Simulation summary

ZrGeO4 (Cmmm) ((010) in-plane biaxial strain of -2.25%) was studied in DFT-LDA, where its strain energy E_s equals 24.91 meV per atom and its ⟨σ_∥⟩ (tension positive) equals -16.99 GPa. Within r²SCAN+rVV10, Nd3Au3Sb4 (I-43d) is found to have an average Nd vibrational frequency ω_av of 104 cm⁻¹, an average Au vibrational frequency ω_av of 87 cm⁻¹ and an average Sb vibrational frequency ω_av of 119 cm⁻¹. NbCr2Pt8 (Immm) was studied in r2SCAN meta-GGA, where its niobium electric field gradient (V_zz) equals 1.65 ×10²¹ V/m², its η_Q(Nb) equals 0.02, its magnitude of C_Q(Nb) equals 12.7 MHz, its highest ν_NQR(Nb) equals 2.12 MHz and its chromium electric field gradient (V_zz) equals -0.90 ×10²¹ V/m². Hf5MoZn4 (P4/mmm) was studied in r2SCAN meta-GGA, where its orbital-resolved DOS at E_F for Hf 5d (eV⁻¹ per Hf atom) equals 0.55, its orbital-resolved DOS at E_F for Mo 4d (eV⁻¹ per Mo atom) equals 0.69 and its orbital-resolved DOS at E_F for Zn 3d (eV⁻¹ per Zn atom) equals 0.010. (CH3NH3)2AgRuCl6 (P-1) was studied in r²SCAN+rVV10 shifted to the HSE06 gap, where its refractive index n (λ → ∞) equals 1.85, its optical dielectric constant equals 3.41, its index of refraction at 589 nm equals 1.94, its long-wavelength birefringence equals 0.095, its Δn at 589 nm equals 0.112 and its absorption threshold for vertical transitions at α = 1 μm⁻¹ equals 2.17 eV. ZrCoRhIn (F-43m) was studied in r2SCAN meta-GGA (remark: metallic, and in good metals electrons carry most of the heat), where its B/G equals 2.20, its longitudinal sound velocity equals 5.25 km/s, its v_t equals 2.79 km/s, its average sound velocity equals 3.12 km/s, its Debye temperature T_D equals 366 K and its κ_L,min equals 0.93 W/m-K. La3NpO8 (Cmcm) was studied in r2SCAN meta-GGA, where its ΔE_hull equals 29 meV per atom, its cohesive energy (E_coh) equals 6.66 eV per atom, its ρ equals 7.23 g cm⁻³ and its formation energy with SOC equals -3.452 eV per atom. Within r2SCAN meta-GGA, Y3ScS6 (P2_1/m) is found to have a B/G of 2.02, a longitudinal sound velocity of 5.94 km/s, a v_t of 3.24 km/s, an average sound velocity of 3.62 km/s, a Debye temperature T_D of 383 K and a κ_L,min of 0.88 W/m-K. Ti4Zr (I4/m) was studied in HISS, where its density of states N(E) averaged over approximately E_F ± 0.2 eV equals 0.824 states/eV per atom. Within DFT (PBEsol), Ru3Co4Cu (Cm) is found to have a mean atomic volume of 12 Å^3/atom. Within r2SCAN meta-GGA, AgAlCr4Se8 (F-43m) is found to have a largest site-resolved magnetic moment of 2.93 Bohr magnetons, a spontaneous magnetization of 0.46 T and an energy by which FM order is favored over the best competing order of 2 meV per magnetic atom. Within r²SCAN with spin–orbit coupling, B19 VPt (Pmma) is found to have an anisotropy constant K of 2.56 MJ/m³ and a MAE of 0.46 meV per magnetic atom. Within PBEsol+DMFT, CoPtAgCu (Pmm2) is found to have a theoretical bandgap energy of 0.0 eV. The (001) facet of MgSi16O32 (P2/m) (outermost layer 2 O, subsurface Si2O, Si2O and 2 O, from the bulk band edges) was studied in HSE06 hybrid DFT, where its surface IP equals 4.6 eV. The (001) surface of LaPtGa2Al4 (P4/mmm) (ending in half a plane of La over Ga) was studied in r2SCAN meta-GGA, where its surface energy equals 1.3 J/m2. Within RPA@r²SCAN, Cr2TaMoC4 (Pmm2) (Pmm2 order with 22% unlike pairs) is found to have a ΔE relative to the Pmm2 ordered structure (44% unlike pairs) of -1.528 meV per atom. The (110) surface of Bi2Pt2O7 (Fd-3m) (ending in 2 O over BiPt and, on the other side, ending in BiPtO3 over 2 O) was studied in r2SCAN meta-GGA, where its mean surface excess energy per unit area equals 0.95 J/m2 and its mean surface stress (f_xx + f_yy)/2 (tension positive) equals -0.2 N/m. SrNi5Sn3 (Cmcm) was studied in r2SCAN meta-GGA, where its Fermi-level DOS including spin-orbit effects equals 0.56 per eV per atom. Within r²SCAN+rVV10, the (103) facet of HgCd3Te4 (I-42m) is found to have a surface energy of 0.5 J/m2. Within HSE06 hybrid DFT, BaSn3S4 (Cmcm) is found to have a theoretical direct band gap of 0.55 eV, a theoretical electronic band gap E_g with SOC included of 0.57 eV and a theoretical E_g^dir (with SOC) of 0.57 eV. BaPb2Sn3Se6 (C2/m) was studied in r²SCAN+rVV10, where its barium electric field gradient (V_zz) equals -4.61 ×10²¹ V/m², its η_Q(Ba) equals 0.92, its magnitude of C_Q(Ba) equals 26.3 MHz, its highest ν_NQR(Ba) equals 14.9 MHz, its lead electric field gradient (V_zz) equals -5.25 ×10²¹ V/m² and its η_Q(Pb) equals 0.09. Within r²SCAN+rVV10, CsDyCdSe3 (Cmcm) is found to have a F_vib including zero-point energy at 50 K of 19 meV per atom, a F_vib including zero-point energy at 100 K of 12 meV per atom, a F_vib including zero-point energy at 200 K of -17 meV per atom, a F_vib including zero-point energy at 298 K of -58 meV per atom, a F_vib including zero-point energy at 600 K of -227 meV per atom and a F_vib including zero-point energy at 1000 K of -510 meV per atom. Within r²SCAN+rVV10, Bi2Sn2S5 (P-3m1) (remark: without LO-TO splitting) is found to have an ω_max(Γ) of 259 cm⁻¹. Within r2SCAN meta-GGA, Zr5Sn3B (P6_3/mcm) is found to have a temperature coefficient of resistivity at 300 K of 0.37 % per K, a ρ(77 K) of 9.2 uOhm cm, an electrical resistivity ρ at 300 K of a 8 nm wire oriented along the most favourable of the three axes of 35 uOhm cm, a current-weighted MFP at 300 K of 4.8 nm, a Drude scattering time τ at 300 K of 12 fs and an electronic contribution to the thermal conductivity at 300 K (Wiedemann–Franz law) of 13 W/m-K.